{"formula": "P63/mmc Ho(10-10) on I41/amd In2S3(001)", "xc": "r²SCAN+rVV10 with HSE06 band edges", "remark": "this method failed a lab check: a barrier's change between two metals on one substrate; 4f levels left out", "Schottky barrier to the conduction band [eV]": 0.22, "Schottky barrier to the valence band [eV]": 1.71}
{"formula": "NbZn₃ on a 3C-SiC(110) substrate", "xc": "r²SCAN with HSE06 band edges", "remark": "this method failed its lab check", "Schottky barrier to the conduction band [eV]": 0.79, "Schottky barrier to the valence band [eV]": 1.43}
{"formula": "Ta₂Ni(110) on top of Si₂CN₄(100)", "xc": "r²SCAN+rVV10 with HSE06 band edges", "remark": "this method failed a lab check: a barrier's change between two metals on one substrate", "Schottky barrier to the conduction band [eV]": 3.18, "Schottky barrier to the valence band [eV]": 2.59}
{"formula": "TiPt₈ on an In₂AsP(001) substrate", "xc": "r²SCAN with HSE06 band edges", "remark": "this method failed its lab check", "Schottky barrier to the conduction band [eV]": 0.15, "Schottky barrier to the valence band [eV]": 0.60}